DFT results

1L-PdSe$_{2}$ supported on VSe$_{2}$ | r2SCAN+rVV10 | unrelaxed interfacial cleavage energy: 0.313 J m-2 | out-of-plane spacing between the 2D layer and the electrode: 3.085 Å | contact work function: 5.216 eV | E$_{vac}$(with sheet) − E$_{vac}$(without sheet): -0.005 eV
monoclinic RuCuBi$_{2}$O$_{6}$ (space group P2$_{1}$/c) | DFT-HSE06 | calculated bandgap energy: 1.48 eV
hexagonal InAuNd (space group P$\bar{6}$2m) | DFT-r2SCAN (remark: 4f moments left out) | net spin moment: 0.00 μ_B/atom
monoclinic Ra$_{2}$BiCmO$_{6}$ (space group C2/m) | r2SCAN shifted to the HSE06 gap | refractive index (589 nm, nearly ⊥ bc plane): 2.42 | index of refraction at 14° to the b-axis for a wavelength of 589 nm: 2.42 | refractive index at 589 nm at 14° to the c axis: 2.43